* Hf3S5Se5Ti2 (Cm): rVV10 unit cell volume 697.2 Å³, number of formula units Z 2, volume per atom 23.24 Å³
* Ag5AuSn2 (Pbam): r²SCAN unit cell volume 301.9 Å³, number of formula units Z 2